Computed values

## Ti8N7 (Fm-3m, cubic)
DFT-r2SCAN results
unit cell volume (Z = 4): 604.2 Å³
volume per atom: 10.07 Å³

## AuAg5 (P4/mmm, tetragonal)
PET-OMAD-S (machine-learned potential) results
unit-cell volume: 99.85 Å³
number of formula units Z: 1
volume per atom: 16.64 Å³

## Ta3NbN4 (Pmm2)
DFT-r2SCAN results
unit cell volume: 85.20 Å³
number of atoms in the cell: 8
volume per atom: 10.65 Å³

## I-gold(I) bromide (I41/amd, tetragonal)
PBE+D3(BJ) results
unit cell volume (16 atoms): 446.4 Å³

## Ga4AsBi3 (I-42m, tetragonal)
DFT (LDA) results
unit cell volume (16 atoms): 452.1 Å³
volume per atom: 28.25 Å³

## CdGe5Te6 (Cm, monoclinic)
r²SCAN+rVV10 results
volume of the conventional unit cell (24 atoms): 655.2 Å³

## Cd3In2SnO8 (Cm)
SevenNet-l3i5+D3(BJ) (machine-learned potential) results
volume of the unit cell (Z = 2): 407.7 Å³
volume per atom: 14.56 Å³

## SbI3 (antimony triiodide) (P-31m, trigonal)
rVV10 results
conventional cell volume: 331.8 Å³
number of atoms in the cell: 8

## CoMnS2 (I-42d)
DFT-r2SCAN results
cell volume V (16 atoms): 311.2 Å³

## Sc4GaO (Cmcm)
DFT-r2SCAN results
volume of the unit cell: 423.6 Å³
number of atoms in the cell: 24

## Cu2InAlO4 (P312, trigonal)
DFT-PBE results
conventional cell volume: 292.6 Å³
number of formula units Z: 3
volume per atom: 12.19 Å³

## In2AlAs2Sb (P3m1, trigonal)
DFT-PBEsol results
volume of the conventional unit cell (6 atoms): 169.6 Å³